formula & symmetry & method & unit-cell volume [Å³] & number of formula units Z \\
\hline
tetragonal tin antimonide & P4/mmm & PBE+D3(BJ) & 56.40 & 1 \\